| Crystal | Symmetry | Method | Result |
|---|---|---|---|
| RhPtAl$_2$ | P4/mmm | LDA | cell volume (4 atoms) 53.93 Å³ |
| NbOI$_3$ | C2 | r²SCAN+rVV10 | cell volume (Z = 4) 626.2 Å³ |
| HfGeO$_4$ | P2/c | r2SCAN | cell volume (12 atoms) 123.6 Å³ |
| Al$_2$TeS | P4/mmm | SCAN | cell volume (4 atoms) 85.29 Å³ |
| Sc2CuAg3 | P4mm | PBEsol | cell volume 103.0 Å³; number of formula units Z 1; volume per atom 17.17 Å³ |
| Zr3N4 | Fd-3m | SevenNet-0+D3(BJ) (machine-learned potential) | cell volume (Z = 8) 765.9 Å³ |
| Re$_2$CuSnSb$_4$ | I$\bar{4}$2m | r2SCAN | cell volume 455.8 Å³; number of atoms in the cell 16 |
| Mg3V2O8 | C2/m | r²SCAN+rVV10 | cell volume (26 atoms) 306.5 Å³; volume per atom 11.79 Å³ |
| Ge$_2$BiGaTe$_5$ | Cm | PBEsol | cell volume (18 atoms) 541.1 Å³; volume per atom 30.06 Å³ |
| Rb$_2$Ge$_3$Te$_5$ | C2/m | HISS | cell volume (20 atoms) 724.7 Å³; volume per atom 36.23 Å³ |
| GeTaCSn | P3m1 | LDA | cell volume 72.93 Å³; number of formula units Z 1 |
| V | Im-3m | PBEsol | cell volume (2 atoms) 25.91 Å³; volume per atom 12.96 Å³ |
| Lu$_2$O$_3$ | P$\bar{4}$m2 | r2SCAN | cell volume (5 atoms) 73.19 Å³ |
| orthorhombic MnCoGe | - | PBE | cell volume 155.6 Å³; number of formula units Z 4 |
| CsNaPH | P3m1 | PBEsol+D4 | cell volume (4 atoms) 102.3 Å³ |
| CoZnSn$_2$ | P$\bar{3}$m1 | r2SCAN | cell volume 74.96 Å³; number of atoms in the cell 4 |
| Ru5Pt | P-6m2 | MACE-MPA-0 (machine-learned potential) | cell volume 84.82 Å³; number of formula units Z 1; volume per atom 14.14 Å³ |
| CoTe | P4/nmm | rVV10 | cell volume 87.42 Å³; number of formula units Z 2 |
| CuAu3 | P63/mmc | EAM (force field) | cell volume (Z = 2) 122.1 Å³ |
| Mg5ZnO6 | C2/m | rigid-ion Morse (force field) | cell volume (24 atoms) 226.8 Å³ |
| Ac3SbN2 | Cmcm | r²SCAN+rVV10 | cell volume (24 atoms) 713.0 Å³ |
| SnGe2SiO8 | C2 | rigid-ion Morse (force field) | cell volume 483.1 Å³; number of formula units Z 2; volume per atom 20.13 Å³ |
| NaCu$_2$ScF$_8$ | I422 | r²SCAN+U | cell volume (24 atoms) 272.6 Å³ |
| CuNi2InSb | P3m1 | PET-OMat-S (machine-learned potential) | cell volume (5 atoms) 81.13 Å³ |
| HfPtSi$_2$ | Pmn2$_1$ | PBEsol | cell volume 121.8 Å³; number of formula units Z 2 |
| EuSe2 | I4/mcm | vdW-DF-cx | cell volume 296.6 Å³; number of atoms in the cell 12 |
| RbTaS3 | Pnma | r²SCAN+rVV10 | cell volume (Z = 4) 490.4 Å³ |
| KLaSi$_2$O$_6$ | Fm$\bar{3}$m | MACE-MPA-0 (machine-learned potential) | cell volume (Z = 4) 401.3 Å³; volume per atom 10.03 Å³ |
| UNiSb | F$\bar{4}$3m | PBE | cell volume 261.2 Å³; number of atoms in the cell 12; volume per atom 21.77 Å³ |
| HfMoO5 | Pm | MACE-MPA-0 (machine-learned potential) | cell volume 101.9 Å³; number of atoms in the cell 7; volume per atom 14.56 Å³ |
| cubic GaAs | - | GFN1-xTB (tight binding) | cell volume 192.6 Å³; number of atoms in the cell 8 |
| NbRhAl2 | P4/mmm | PBEsol | cell volume (Z = 1) 58.93 Å³; volume per atom 14.73 Å³ |